At the r²SCAN+rVV10 level, SnSi2 in P3m1 shows a cell volume (6 atoms) of 147.3 Å³. According to PET-OMat-S (machine-learned potential), Al2 Cu1 Ga1 V2 in I4/mmm has a cell volume (24 atoms) of 335.7 Å³ and a volume per atom of 13.99 Å³. According to r2SCAN, F3 H1 In4 O9 Si2 in Pc has a cell volume of 450.3 Å³ and a number of atoms in the cell of 38. At the SOGGA level, Ni1 Zr4 in I4/mmm shows a cell volume of 194.9 Å³, a number of formula units Z of 2 and a volume per atom of 19.49 Å³.